rhombohedral Be6Ni2Fe5 [R-3m] by GGA-PBEsol => density 6.36 g/cm³, energy above competing phases 153 meV/atom, states at Fermi level 0.87 per eV per atom
hexagonal NiHf6Ge2 [P-62m], uniaxial strain ∥ [0001]: +1% by GGA-PBEsol => lowest optical phonon at the zone centre (negative if imaginary) 98.83 cm⁻¹
monoclinic Nb3In2Cl9 [C2/m] by r²SCAN => energy above hull 0.0 meV/atom, cohesive energy 3.96 eV/atom, density 3.74 g/cm³
tetragonal ordered BeTe0.5S0.5 [I-42d] by r²SCAN => lattice thermal conductivity along a at 300 K by the Boltzmann equation in r2SCAN 30.81 W/(m K), lattice thermal conductivity along b at 300 K by the Boltzmann equation in r2SCAN 30.81 W/(m K), lattice thermal conductivity along c at 300 K by the Boltzmann equation in r2SCAN 34.62 W/(m K), free path beyond which half of the heat is carried at 300 K by the Boltzmann equation in r2SCAN 360.5 nm, mean lattice thermal conductivity with one isotope of each element at 300 K by the Boltzmann equation in r2SCAN 37.00 W/(m K), share of the heat-carrying phonons' scattering that is by four-phonon collisions at 300 K by the Boltzmann equation in r2SCAN 3.4 %
tetragonal Cu2AgTa [I4/mmm], keeping the TaRuCu2 lattice by HLE17 => density of states within about 0.2 eV of the Fermi level 1.176 states/eV per atom, mean Fermi velocity 2.471 10⁵ m/s
Zn2SnO4 [Cmmm], Al on Sn's site, in the growth that favours it most by r²SCAN with HSE06 band edges => formation energy with Fermi level at valence band top (charge +1) 2.40 eV, formation energy with Fermi level at valence band top (charge 0) 1.81 eV, formation energy with Fermi level at valence band top (charge -1) 2.93 eV
monoclinic AuKI2Br2 [P21/c] by r²SCAN+rVV10 => nearest neighbours (Au–Br) 2.46 Å, nearest neighbours (Au–I) 2.66 Å, nearest neighbours (K–Br) 3.42 Å
rhombohedral ZnAg4 [R-3m] by r²SCAN => field gradient Vzz (Zn) -2.31 ×10²¹ V/m², field gradient's asymmetry (Zn) 0.00, quadrupole coupling size (Zn) 6.80 MHz, highest NQR line (Zn) 2.04 MHz